DFT results

Task: estimate the AMSET without the carriers' screening of phonons (r²SCAN's bands fitted to HSE06's, with spin-orbit coupling) result for trigonal Zn2MgP2 in P-3m1, trigonal.
Answer: share of polar phonons in the pure crystal's scattering of holes at 900 K 96 %, ratio of the best axis's peak power factor with holes at 900 K by AMSET to the worst axis's at that doping 1.3, peak power factor with holes at 900 K by AMSET along the best axis 27.5 μW/(cm K²), conductivity with 10¹⁹ holes per cm³ at 900 K by AMSET 17 S/cm and mobility with 10¹⁹ holes per cm³ at 900 K by AMSET 11 cm²/(V s)